Simulation summary

Formula  Symmetry  Case  Method  Remark  Result
Al2MgS4  I-4  (211) face  r²SCAN  may be polar  surface energy γ 0.8 J m⁻²
F3H3HgO  P21/m  -  r2SCAN+rVV10  -  net spin moment 0.0 μB/atom